Crystal	Space group	System	Functional	Computed band gap [eV]
NiCo3Ge3Si	R3	-2.4% biaxial strain in the (10-10) plane	HSE	0.00